Calculated properties

Cu2SeS3 (Pm) was studied in GGA-PBE, where its unit cell volume equals 105.5 Å³ and its number of formula units Z equals 1.
TlGaSeTe (Fmmm) was studied in GGA-PBE, where its unit cell volume equals 968.1 Å³, its number of formula units Z equals 8 and its volume per atom equals 30.25 Å³.
Cd3HgSe4 (Pm-3m) was studied in vdW-DF-cx, where its conventional cell volume equals 185.3 Å³, its number of atoms in the cell equals 8 and its volume per atom equals 23.16 Å³.
Within TM, MnAlTe (F-43m) (remark: not the ground state) is found to have a volume of the conventional unit cell (Z = 4) of 258.7 Å³.
Within rMS-RPBEl, ScWV4 (F-43m) is found to have a cell volume of 363.9 Å³ and a number of atoms in the cell of 24.
TiNbCN (P4/mmm) was studied in r²SCAN, where its cell volume V (Z = 1) equals 41.80 Å³.
MgSiO3 post-perovskite was studied in PBEsol+D3(BJ), where its unit-cell volume equals 161.8 Å³, its number of atoms in the cell equals 20 and its volume per atom equals 8.090 Å³.
Within PET-MAD-S 1.6 (machine-learned potential), BaScO2F (P4/mmm) is found to have a unit cell volume (5 atoms) of 72.13 Å³.
MnPd (P4/mmm) was studied in r²SCAN, where its conventional cell volume equals 30.02 Å³ and its number of formula units Z equals 1.
Within GGA-PBEsol, SnGe2S2O4 (P1) is found to have a unit-cell volume (Z = 1) of 157.9 Å³.
Within HSE, La3AuGa2 (P4/mmm) is found to have a cell volume V of 161.9 Å³ and a number of formula units Z of 1.
Nb3Mn2Pd (P4/mmm) was studied in GGA-PBEsol, where its cell volume V equals 87.97 Å³ and its number of atoms in the cell equals 6.
Within r²SCAN, Cd2Be3S3Se2 (R3m) is found to have a volume of the unit cell (hexagonal axes) of 586.8 Å³ and a number of formula units Z of 3.
CoAu7As16 (P1) was studied in r²SCAN, where its unit cell volume equals 525.1 Å³ and its number of atoms in the cell equals 24.
Within r²SCAN, SnGeSi4 (P3m1) is found to have a conventional cell volume of 273.3 Å³, a number of atoms in the cell of 12 and a volume per atom of 22.78 Å³.
Within GGA-PBEsol, SrYPd4Ga2 (P-6m2) is found to have a unit cell volume of 156.3 Å³ and a number of formula units Z of 1.
NbW3S8 (R-3m) was studied in r²SCAN+D3(BJ), where its unit cell volume (hexagonal axes) equals 661.6 Å³, its number of atoms in the cell equals 36 and its volume per atom equals 18.38 Å³.
SrPbCdO2Cl2 (Cm) was studied in SevenNet-l3i5 (machine-learned potential), where its unit cell volume (Z = 2) equals 317.2 Å³ and its volume per atom equals 22.66 Å³.
Within GGA-PBEsol, TiTaRu2Al4 (P4mm) is found to have a cell volume V of 124.1 Å³ and a number of atoms in the cell of 8.
Within GGA-PBEsol, PbZrO3 (Amm2) is found to have a volume of the unit cell (Z = 2) of 144.6 Å³ and a volume per atom of 14.46 Å³.
Within r²SCAN, Hf2PdCu3Al2 (P-4m2) is found to have a unit cell volume of 120.6 Å³, a number of formula units Z of 1 and a volume per atom of 15.07 Å³.
Rb2AgCuF6 (P4/mbm) was studied in r²SCAN+rVV10, where its conventional cell volume equals 303.2 Å³ and its number of atoms in the cell equals 20.
PbThF6 (P-6) was studied in r²SCAN+rVV10, where its cell volume V (Z = 1) equals 131.9 Å³ and its volume per atom equals 16.49 Å³.
Li3RuO4 (P2/c) was studied in r²SCAN, where its cell volume V equals 141.9 Å³, its number of atoms in the cell equals 16 and its volume per atom equals 8.870 Å³.